DFT results

Task: estimate the r2SCAN+rVV10 with HSE06 band edges result for Fm-3m BaO(100) on F-43m SiC(100).
Answer: CBO (BaO − SiC) 2.06 eV